Simulation summary

crystal  space group  system  functional  result
Ag2AsS3  Imm2, orthorhombic  (100) biaxial strain, ε∥ = -4.5%, ε⊥ = 0  GGA-PBEsol  lowest zone-center optical phonon frequency (negative if imaginary) 33.15 cm^-1
Sr3BeN2O  P4/mmm, tetragonal  -  GGA-PBEsol  lowest zone-center optical phonon frequency (negative if imaginary) 80.46 cm^-1
Sc3LuO6  P3m1  -  GGA-PBEsol  lowest zone-center optical phonon frequency (negative if imaginary) 85.31 cm^-1; one-third of the trace of the high-frequency dielectric tensor 5.060; orientationally averaged refractive index in the long-wavelength limit 2.249; birefringence (ne − no) -0.087
CdScAsS  R3m, rhombohedral  -  AM05  lowest zone-center optical phonon frequency (negative if imaginary) 38.96 cm^-1
Y2Ni2CSi2  C2/m, monoclinic  P = 1.5 GPa  GGA-PBEsol  lowest zone-center optical phonon frequency (negative if imaginary) 131.1 cm^-1
Ca2ZnNi2  Immm, orthorhombic  (100) in-plane biaxial strain of +0.8%  r2SCAN meta-GGA  lowest zone-center optical phonon frequency (negative if imaginary) 98.42 cm^-1
B5P2As2Sb  R3m, rhombohedral  -  GFN1-xTB (tight binding)  lowest zone-center optical phonon frequency (negative if imaginary) 73.02 cm^-1
GaAl2P3  P3m1, trigonal  -  r2SCAN meta-GGA  lowest zone-center optical phonon frequency (negative if imaginary) 87.36 cm^-1; average κL at room temperature 53.27 W/(m·K); κL perpendicular to c at room temperature 61.13 W/(m·K); c-axis lattice thermal conductivity at room temperature 37.57 W/(m·K); mean κ_lat of the monoisotopic crystal at room temperature 54.48 W/(m·K)